{"formula": "a-Al22B18O60", "xc": "r²SCAN+rVV10", "remark": "a learned potential made the glass", "phonon entropy at 300 K [k_B per atom]": 1.50, "zero-point energy (ZPE) [meV/atom]": 109}
{"formula": "amorphous Si77P23 oxide", "xc": "r²SCAN+rVV10", "remark": "a learned potential made the glass", "phonon entropy at 300 K [k_B per atom]": 1.71, "zero-point energy (ZPE) [meV/atom]": 106}